- InGa5Bi6 (No. 156): BEEF-vdW unit cell volume (12 atoms) 429.9 Å³